Calculated properties

## Li5MnCl8 (lithium manganese chloride) (Cmmm)
r²SCAN with spin–orbit coupling results
orbital moments (spins along b, Mn): -0.008 μB

## MnFe6Co (R-3m)
r²SCAN with spin–orbit coupling results
orbital moments (spins along c, Co): 0.065 μB
orbital moments (spins along a, Co): 0.063 μB

## intermetallic ScMn3Ni8 (P3m1)
r²SCAN with spin–orbit coupling results
orbital moments (spins along c, Sc): -0.003 μB
orbital moments (spins along a, Sc): -0.003 μB

## Mo2Cr3C2 (molybdenum chromium carbide) (C2/m)
r²SCAN with spin–orbit coupling results
orbital moments (spins along b, Mo): -0.002 μB

## Co2HfSi (cobalt hafnium silicide) (Fm-3m)
r²SCAN with spin–orbit coupling results
orbital moments (spins along a, Co): 0.043 μB
orbital moments (spins along a, Hf): -0.007 μB

## V4Mn3Co (Pmmm)
r²SCAN with spin–orbit coupling results
orbital moments (spins along a, Co): 0.027 μB